Simulation summary

We ran r²SCAN on Ti4N3O [Cmmm] and found that its unit-cell volume (Z = 2) is 153.4 Å³.

We ran LAK on SnAs [P63/mmc] and found that its cell volume is 120.3 Å³ and its number of formula units Z is 2.

We ran PET-OMat-S (machine-learned potential) on HfWV2O8 [Cmm2] and found that its cell volume V is 280.0 Å³ and its number of atoms in the cell is 24.

When ThZr3Ir4 [Pmm2] is calculated with r²SCAN, the unit cell volume (8 atoms) is 158.0 Å³.

We ran PBEsol on LuScPd2 [Immm] and found that its cell volume (Z = 2) is 147.8 Å³ and its volume per atom is 18.48 Å³.

We ran r2SCAN+SOC on MgCd3S4 [Pmm2] and found that its cell volume V is 197.2 Å³ and its number of formula units Z is 1.

When Al2Cl2IBr3 [P1] is calculated with HSE06+D3(BJ), the volume of the unit cell (8 atoms) is 211.4 Å³.

We ran r²SCAN on TiFeO3 [Amm2] and found that its volume of the unit cell (Z = 2) is 116.9 Å³.